Calculated properties

Crystal & Space group & Method & Result \\
\hline
ordered Ta0.5Nb0.5Se2 & P-6m2, hexagonal & r²SCAN+rVV10 & Ta local moment 0.40 μ_B; Nb local moment 0.54 μ_B \\
KSr2NpCl8 & P2/m, monoclinic & r²SCAN+U & Np local moment 3.71 μ_B \\
Fe2Pd4Pt3 & C2/m, monoclinic & DFT-r2SCAN & Fe local moment 3.51 μ_B \\
TiMoTe3F & P3m1, trigonal & r²SCAN+rVV10 & Ti local moment 0.75 μ_B \\
Mg3CoRh2Sn3 & P-62m, hexagonal & DFT-r2SCAN & Co local moment 0.91 μ_B \\
BaMg30MnO32 & P4/mmm & r²SCAN+U & Mn local moment 4.19 μ_B \\
CaCuPu2O8 & Cmmm, orthorhombic & DFT-r2SCAN & Cu local moment -0.69 μ_B; Pu local moment 1.90 μ_B \\
La2CoRh4P3 & P-4m2, tetragonal & DFT-r2SCAN & Co local moment 2.08 μ_B \\
CoRe2O8·4H2O & P-1, triclinic & r²SCAN+U+rVV10 & Co local moment 2.63 μ_B \\
Rb2Pt3US6 & Fmmm & DFT-r2SCAN & U local moment 1.84 μ_B \\
Hf3ZrN3 & I-43m & DFT-r2SCAN & Zr local moment 0.12 μ_B \\
CsCuInP6O18 & P-1, triclinic & DFT-r2SCAN & Cu local moment 0.76 μ_B \\
Cr(SH)S & Pnma, orthorhombic & DFT-r2SCAN & Cr local moment 2.77 μ_B \\
RbNpCl2F6 & Immm, orthorhombic & r²SCAN+rVV10 & Np local moment 1.77 μ_B \\
BaCuCo2Cl8 & P-1, triclinic & r²SCAN+U+rVV10 & Cu local moment -0.56 μ_B; Co local moment 2.55 μ_B \\
NaTiP2O7 & P21/c & r²SCAN+U & Ti local moment 0.73 μ_B \\
EuPtH6 & R-3m & DFT-r2SCAN & Eu local moment 6.77 μ_B \\
LiIn2CrF6 & Fm-3m & r²SCAN+U & Cr local moment 2.42 μ_B \\
YTiCo4 & F-43m, cubic & DFT-r2SCAN & Y local moment -0.27 μ_B; Ti local moment -1.11 μ_B; Co local moment 1.52 μ_B \\
Eu2Pt2In & C2/c, monoclinic & DFT-r2SCAN & Eu local moment 6.79 μ_B; Pt local moment -0.05 μ_B \\
YMn2PaO8 & C2 & r²SCAN+U & Pa local moment 0.04 μ_B \\
TiV2Pt9 & P4/mmm, tetragonal & DFT-r2SCAN & Ti local moment 0.05 μ_B; V local moment 1.74 μ_B \\
Ni6IrZn & P4/mmm, tetragonal & DFT-r2SCAN & Ir local moment 0.84 μ_B; Zn local moment -0.03 μ_B \\
Ce2PuO6 & P-3m1, trigonal & DFT-r2SCAN & Ce local moment 0.04 μ_B; Pu local moment 3.61 μ_B \\